NiPtGeO₅ [Pnnm, no. 58] by r²SCAN+U => unit cell volume 416.0 Å³, number of formula units Z 4
HfZr2 [P6/mmm] by HSE03 => volume of the unit cell (Z = 1) 68.18 Å³, volume per atom 22.73 Å³